DFT results

Mobile holes (h⁺) in AsBiSe2Te [R3m] was studied in HSE06 + SOC, where its Seebeck coefficient at 600 K and a carrier concentration of 1e+18 cm⁻³ equals 119 uV/K, its Seebeck coefficient at 600 K and a carrier concentration of 1e+19 cm⁻³ equals 364 uV/K, its Seebeck coefficient at 600 K and a carrier concentration of 1e+20 cm⁻³ equals 220 uV/K and its Seebeck coefficient at 600 K and a carrier concentration of 1e+21 cm⁻³ equals 81 uV/K.
Within HSE06 + SOC, mobile holes (h⁺) in As4SiTe7 [P-3m1] is found to have a Seebeck coefficient at 600 K and a carrier concentration of 1e+20 cm⁻³ of 216 uV/K and a Seebeck coefficient at 600 K and a carrier concentration of 1e+21 cm⁻³ of 28 uV/K.
Within r2SCAN + SOC, mobile holes (h⁺) in Cu2In2MgS5 [Cm] (remark: The undoped crystal's own electrons and holes change the coefficient by 10 μV/K or more up to 10¹⁹ per cm³ at 600 K and up to 10¹⁹ at 900 K, and the second set's often at heavier doping and lower temperature too. Those values, of which some even have their sign reversed, hang on the gap, and on giving electrons and holes the same relaxation time. r2SCAN usually makes a gap too narrow) is found to have a Seebeck coefficient at 600 K and a carrier concentration of 1e+18 cm⁻³ of 29 uV/K, a Seebeck coefficient at 600 K and a carrier concentration of 1e+19 cm⁻³ of 403 uV/K, a Seebeck coefficient at 600 K and a carrier concentration of 1e+20 cm⁻³ of 227 uV/K and a Seebeck coefficient at 600 K and a carrier concentration of 1e+21 cm⁻³ of 73 uV/K.
Mobile holes (h⁺) in Ba3Ge6N4O9 [P3] was studied in r2SCAN + SOC (remark: The holes are so heavy that they may hop rather than move in bands, which the calculation assumes), where its Seebeck coefficient at 600 K and a carrier concentration of 1e+18 cm⁻³ equals 792 uV/K, its Seebeck coefficient at 600 K and a carrier concentration of 1e+19 cm⁻³ equals 594 uV/K, its Seebeck coefficient at 600 K and a carrier concentration of 1e+20 cm⁻³ equals 395 uV/K and its Seebeck coefficient at 600 K and a carrier concentration of 1e+21 cm⁻³ equals 192 uV/K.
Mobile holes (h⁺) in Bi6GeSe10 [R-3m] was studied in HSE06 + SOC, where its Seebeck coefficient at 600 K and a carrier concentration of 1e+19 cm⁻³ equals 257 uV/K, its Seebeck coefficient at 600 K and a carrier concentration of 1e+20 cm⁻³ equals 189 uV/K and its Seebeck coefficient at 600 K and a carrier concentration of 1e+21 cm⁻³ equals 79 uV/K.
Electrons in CaBiGaB2O7 [Cmm2] was studied in HSE06 + SOC, where its Seebeck coefficient at 600 K and a carrier concentration of 1e+18 cm⁻³ equals -692 uV/K, its Seebeck coefficient at 600 K and a carrier concentration of 1e+19 cm⁻³ equals -494 uV/K, its Seebeck coefficient at 600 K and a carrier concentration of 1e+20 cm⁻³ equals -299 uV/K and its Seebeck coefficient at 600 K and a carrier concentration of 1e+21 cm⁻³ equals -122 uV/K.
Within HSE06 + SOC, mobile holes (h⁺) in AsBiIr [P21/c] is found to have a Seebeck coefficient at 600 K and a carrier concentration of 1e+18 cm⁻³ of 186 uV/K, a Seebeck coefficient at 600 K and a carrier concentration of 1e+19 cm⁻³ of 360 uV/K, a Seebeck coefficient at 600 K and a carrier concentration of 1e+20 cm⁻³ of 199 uV/K and a Seebeck coefficient at 600 K and a carrier concentration of 1e+21 cm⁻³ of 74 uV/K.
Within r2SCAN + SOC, negative charge carriers (e⁻) in LaP7 [P21/c] (remark: The undoped crystal's own electrons and holes change the coefficient by 10 μV/K or more up to 10¹⁸ per cm³ at 900 K, and the second set's often at heavier doping and lower temperature too. Those values hang on the gap, and on giving electrons and holes the same relaxation time. r2SCAN usually makes a gap too narrow. HSE06 gives these bands a gap of 1.43 eV) is found to have a Seebeck coefficient at 600 K and a carrier concentration of 1e+18 cm⁻³ of -634 uV/K, a Seebeck coefficient at 600 K and a carrier concentration of 1e+19 cm⁻³ of -436 uV/K, a Seebeck coefficient at 600 K and a carrier concentration of 1e+20 cm⁻³ of -242 uV/K and a Seebeck coefficient at 600 K and a carrier concentration of 1e+21 cm⁻³ of -80 uV/K.
Within HSE06 + SOC, mobile holes (h⁺) in B2BaSe6 [Cmce] is found to have a Seebeck coefficient at 600 K and a carrier concentration of 1e+18 cm⁻³ of 578 uV/K, a Seebeck coefficient at 600 K and a carrier concentration of 1e+19 cm⁻³ of 381 uV/K, a Seebeck coefficient at 600 K and a carrier concentration of 1e+20 cm⁻³ of 202 uV/K and a Seebeck coefficient at 600 K and a carrier concentration of 1e+21 cm⁻³ of 77 uV/K.
Within r2SCAN + SOC, mobile holes (h⁺) in Ag2GeMgS4 [I-4] is found to have a Seebeck coefficient at 600 K and a carrier concentration of 1e+18 cm⁻³ of 792 uV/K, a Seebeck coefficient at 600 K and a carrier concentration of 1e+19 cm⁻³ of 593 uV/K, a Seebeck coefficient at 600 K and a carrier concentration of 1e+20 cm⁻³ of 395 uV/K and a Seebeck coefficient at 600 K and a carrier concentration of 1e+21 cm⁻³ of 197 uV/K.
Within r2SCAN + SOC, negative charge carriers (e⁻) in AsCaSbSrZn [Cmc21] (remark: The undoped crystal's own electrons and holes change the coefficient by 10 μV/K or more up to 10¹⁸ per cm³ at 900 K, and the second set's often at heavier doping and lower temperature too. Those values hang on the gap, and on giving electrons and holes the same relaxation time. r2SCAN usually makes a gap too narrow. HSE06 gives these bands a gap of 0.83 eV) is found to have a Seebeck coefficient at 600 K and a carrier concentration of 1e+18 cm⁻³ of -487 uV/K, a Seebeck coefficient at 600 K and a carrier concentration of 1e+19 cm⁻³ of -294 uV/K and a Seebeck coefficient at 600 K and a carrier concentration of 1e+20 cm⁻³ of -123 uV/K.
Within HSE06 + SOC, mobile holes (h⁺) in BaGePt [P213] is found to have a Seebeck coefficient at 600 K and a carrier concentration of 1e+18 cm⁻³ of 12 uV/K, a Seebeck coefficient at 600 K and a carrier concentration of 1e+19 cm⁻³ of 12 uV/K, a Seebeck coefficient at 600 K and a carrier concentration of 1e+20 cm⁻³ of 12 uV/K and a Seebeck coefficient at 600 K and a carrier concentration of 1e+21 cm⁻³ of 12 uV/K.
Within r2SCAN + SOC, mobile holes (h⁺) in Cd2Na14O9 [P-3] (remark: The holes are so heavy that they may hop rather than move in bands, which the calculation assumes) is found to have a Seebeck coefficient at 600 K and a carrier concentration of 1e+18 cm⁻³ of 916 uV/K, a Seebeck coefficient at 600 K and a carrier concentration of 1e+19 cm⁻³ of 718 uV/K, a Seebeck coefficient at 600 K and a carrier concentration of 1e+20 cm⁻³ of 520 uV/K and a Seebeck coefficient at 600 K and a carrier concentration of 1e+21 cm⁻³ of 322 uV/K.
Mobile holes (h⁺) in Pt3Sb [I4/mmm] was studied in HSE06 + SOC, where its Seebeck coefficient at 600 K and a carrier concentration of 1e+18 cm⁻³ equals -7 uV/K, its Seebeck coefficient at 600 K and a carrier concentration of 1e+19 cm⁻³ equals -6 uV/K, its Seebeck coefficient at 600 K and a carrier concentration of 1e+20 cm⁻³ equals -6 uV/K and its Seebeck coefficient at 600 K and a carrier concentration of 1e+21 cm⁻³ equals 3 uV/K.
Negative charge carriers (e⁻) in Li3NdSb2 [P-3m1] was studied in hybrid DFT (HSE06), where its Seebeck coefficient at 600 K and a carrier concentration of 1e+18 cm⁻³ equals -23 uV/K, its Seebeck coefficient at 600 K and a carrier concentration of 1e+19 cm⁻³ equals -92 uV/K, its Seebeck coefficient at 600 K and a carrier concentration of 1e+20 cm⁻³ equals -166 uV/K and its Seebeck coefficient at 600 K and a carrier concentration of 1e+21 cm⁻³ equals -69 uV/K.
Within r2SCAN + SOC, negative charge carriers (e⁻) in Cu2Se2SnTe2Zn [C2] (remark: The undoped crystal's own electrons and holes change the coefficient by 10 μV/K or more up to 10¹⁹ per cm³ at 300 K, up to 10¹⁹ at 600 K and up to 10²⁰ at 900 K, and the second set's often at heavier doping and lower temperature too. Those values hang on the gap, and on giving electrons and holes the same relaxation time. r2SCAN usually makes a gap too narrow. HSE06 gives these bands a gap of 0.50 eV) is found to have a Seebeck coefficient at 600 K and a carrier concentration of 1e+18 cm⁻³ of -76 uV/K, a Seebeck coefficient at 600 K and a carrier concentration of 1e+19 cm⁻³ of -107 uV/K, a Seebeck coefficient at 600 K and a carrier concentration of 1e+20 cm⁻³ of -115 uV/K and a Seebeck coefficient at 600 K and a carrier concentration of 1e+21 cm⁻³ of -44 uV/K.
Mobile holes (h⁺) in O4ScV [P2/c] was studied in HSE06 + SOC, where its Seebeck coefficient at 600 K and a carrier concentration of 1e+18 cm⁻³ equals 709 uV/K, its Seebeck coefficient at 600 K and a carrier concentration of 1e+19 cm⁻³ equals 511 uV/K, its Seebeck coefficient at 600 K and a carrier concentration of 1e+20 cm⁻³ equals 315 uV/K and its Seebeck coefficient at 600 K and a carrier concentration of 1e+21 cm⁻³ equals 138 uV/K.
Within HSE06 + SOC, holes in beta-Sr2SiO4 [P21/c] is found to have a Seebeck coefficient at 600 K and a carrier concentration of 1e+18 cm⁻³ of 785 uV/K, a Seebeck coefficient at 600 K and a carrier concentration of 1e+19 cm⁻³ of 587 uV/K, a Seebeck coefficient at 600 K and a carrier concentration of 1e+20 cm⁻³ of 389 uV/K and a Seebeck coefficient at 600 K and a carrier concentration of 1e+21 cm⁻³ of 197 uV/K.
Negative charge carriers (e⁻) in CdSe2Zn [P3m1] was studied in r2SCAN + SOC, where its Seebeck coefficient at 600 K and a carrier concentration of 1e+18 cm⁻³ equals -311 uV/K, its Seebeck coefficient at 600 K and a carrier concentration of 1e+19 cm⁻³ equals -137 uV/K and its Seebeck coefficient at 600 K and a carrier concentration of 1e+20 cm⁻³ equals -42 uV/K.
Holes in (NH4)2SrFe(CN)6 [P21/c] was studied in r2SCAN + SOC (remark: The holes are so heavy that they may hop rather than move in bands, which the calculation assumes), where its Seebeck coefficient at 600 K and a carrier concentration of 1e+18 cm⁻³ equals 818 uV/K, its Seebeck coefficient at 600 K and a carrier concentration of 1e+19 cm⁻³ equals 619 uV/K, its Seebeck coefficient at 600 K and a carrier concentration of 1e+20 cm⁻³ equals 421 uV/K and its Seebeck coefficient at 600 K and a carrier concentration of 1e+21 cm⁻³ equals 221 uV/K.
Negative charge carriers (e⁻) in wurtz-stannite Ag2CdGeS4 was studied in HSE06 + SOC, where its Seebeck coefficient at 600 K and a carrier concentration of 1e+18 cm⁻³ equals -373 uV/K, its Seebeck coefficient at 600 K and a carrier concentration of 1e+19 cm⁻³ equals -187 uV/K and its Seebeck coefficient at 600 K and a carrier concentration of 1e+20 cm⁻³ equals -60 uV/K.
Negative charge carriers (e⁻) in Cl7Nb3Te [P-3m1] was studied in HSE06 + SOC (remark: The electrons are so heavy that they may hop rather than move in bands, which the calculation assumes), where its Seebeck coefficient at 600 K and a carrier concentration of 1e+18 cm⁻³ equals -782 uV/K, its Seebeck coefficient at 600 K and a carrier concentration of 1e+19 cm⁻³ equals -584 uV/K, its Seebeck coefficient at 600 K and a carrier concentration of 1e+20 cm⁻³ equals -385 uV/K and its Seebeck coefficient at 600 K and a carrier concentration of 1e+21 cm⁻³ equals -181 uV/K.
Mobile holes (h⁺) in InSiTe3 [P-31m] was studied in r2SCAN + SOC (remark: The undoped crystal's own electrons and holes change the coefficient by 10 μV/K or more up to 10¹⁸ per cm³ at 600 K and up to 10¹⁹ at 900 K, and the second set's often at heavier doping and lower temperature too. Those values, of which some even have their sign reversed, hang on the gap, and on giving electrons and holes the same relaxation time. r2SCAN usually makes a gap too narrow. HSE06 gives these bands a gap of 0.81 eV), where its Seebeck coefficient at 600 K and a carrier concentration of 1e+18 cm⁻³ equals 496 uV/K, its Seebeck coefficient at 600 K and a carrier concentration of 1e+19 cm⁻³ equals 392 uV/K, its Seebeck coefficient at 600 K and a carrier concentration of 1e+20 cm⁻³ equals 230 uV/K and its Seebeck coefficient at 600 K and a carrier concentration of 1e+21 cm⁻³ equals 113 uV/K.
Negative charge carriers (e⁻) in La5PPb3 [P63/mcm] was studied in r2SCAN + SOC (remark: The undoped crystal's own electrons and holes change the coefficient by 10 μV/K or more up to 10²⁰ per cm³ at 300 K, up to 10²¹ at 600 K and up to 10²¹ at 900 K, and the second set's often at heavier doping and lower temperature too. Those values hang on the gap, and on giving electrons and holes the same relaxation time. r2SCAN can close a real gap. HSE06 gives these bands no gap), where its Seebeck coefficient at 600 K and a carrier concentration of 1e+18 cm⁻³ equals -32 uV/K, its Seebeck coefficient at 600 K and a carrier concentration of 1e+19 cm⁻³ equals -34 uV/K, its Seebeck coefficient at 600 K and a carrier concentration of 1e+20 cm⁻³ equals -53 uV/K and its Seebeck coefficient at 600 K and a carrier concentration of 1e+21 cm⁻³ equals -82 uV/K.
Negative charge carriers (e⁻) in calcite-type BO3Sc was studied in r2SCAN + SOC, where its Seebeck coefficient at 600 K and a carrier concentration of 1e+18 cm⁻³ equals -737 uV/K, its Seebeck coefficient at 600 K and a carrier concentration of 1e+19 cm⁻³ equals -539 uV/K, its Seebeck coefficient at 600 K and a carrier concentration of 1e+20 cm⁻³ equals -343 uV/K and its Seebeck coefficient at 600 K and a carrier concentration of 1e+21 cm⁻³ equals -160 uV/K.
Mobile holes (h⁺) in SSn [P-1] was studied in HSE06 + SOC, where its Seebeck coefficient at 600 K and a carrier concentration of 1e+18 cm⁻³ equals 530 uV/K, its Seebeck coefficient at 600 K and a carrier concentration of 1e+19 cm⁻³ equals 335 uV/K, its Seebeck coefficient at 600 K and a carrier concentration of 1e+20 cm⁻³ equals 163 uV/K and its Seebeck coefficient at 600 K and a carrier concentration of 1e+21 cm⁻³ equals 49 uV/K.
Electrons in TlBiS2 [R-3m] was studied in r2SCAN + SOC (remark: The undoped crystal's own electrons and holes change the coefficient by 10 μV/K or more up to 10¹⁹ per cm³ at 600 K and up to 10¹⁹ at 900 K, and the second set's often at heavier doping and lower temperature too. Those values hang on the gap, and on giving electrons and holes the same relaxation time. r2SCAN usually makes a gap too narrow. HSE06 gives these bands a gap of 0.27 eV), where its Seebeck coefficient at 600 K and a carrier concentration of 1e+18 cm⁻³ equals -124 uV/K, its Seebeck coefficient at 600 K and a carrier concentration of 1e+19 cm⁻³ equals -212 uV/K and its Seebeck coefficient at 600 K and a carrier concentration of 1e+20 cm⁻³ equals -125 uV/K.
Within HSE06 + SOC, mobile holes (h⁺) in Cl2Cs2N2O6Pb [I41/amd] is found to have a Seebeck coefficient at 600 K and a carrier concentration of 1e+18 cm⁻³ of 524 uV/K, a Seebeck coefficient at 600 K and a carrier concentration of 1e+19 cm⁻³ of 326 uV/K and a Seebeck coefficient at 600 K and a carrier concentration of 1e+20 cm⁻³ of 133 uV/K.
Negative charge carriers (e⁻) in BaN4SrTi2 [P4mm] was studied in HSE06 + SOC, where its Seebeck coefficient at 600 K and a carrier concentration of 1e+18 cm⁻³ equals -525 uV/K, its Seebeck coefficient at 600 K and a carrier concentration of 1e+19 cm⁻³ equals -327 uV/K and its Seebeck coefficient at 600 K and a carrier concentration of 1e+20 cm⁻³ equals -133 uV/K.
Negative charge carriers (e⁻) in F2O6P2Te [P-3] was studied in HSE06 + SOC (remark: The electrons are so heavy that they may hop rather than move in bands, which the calculation assumes), where its Seebeck coefficient at 600 K and a carrier concentration of 1e+18 cm⁻³ equals -773 uV/K, its Seebeck coefficient at 600 K and a carrier concentration of 1e+19 cm⁻³ equals -575 uV/K, its Seebeck coefficient at 600 K and a carrier concentration of 1e+20 cm⁻³ equals -376 uV/K and its Seebeck coefficient at 600 K and a carrier concentration of 1e+21 cm⁻³ equals -177 uV/K.
Electrons in Lu3AlO6 [R-3] was studied in r2SCAN + SOC, where its Seebeck coefficient at 600 K and a carrier concentration of 1e+18 cm⁻³ equals -467 uV/K, its Seebeck coefficient at 600 K and a carrier concentration of 1e+19 cm⁻³ equals -272 uV/K, its Seebeck coefficient at 600 K and a carrier concentration of 1e+20 cm⁻³ equals -102 uV/K and its Seebeck coefficient at 600 K and a carrier concentration of 1e+21 cm⁻³ equals -65 uV/K.
Mobile holes (h⁺) in S2Se2Sn3 [C2/m] was studied in HSE06 + SOC, where its Seebeck coefficient at 600 K and a carrier concentration of 1e+18 cm⁻³ equals 608 uV/K, its Seebeck coefficient at 600 K and a carrier concentration of 1e+19 cm⁻³ equals 411 uV/K, its Seebeck coefficient at 600 K and a carrier concentration of 1e+20 cm⁻³ equals 216 uV/K and its Seebeck coefficient at 600 K and a carrier concentration of 1e+21 cm⁻³ equals 64 uV/K.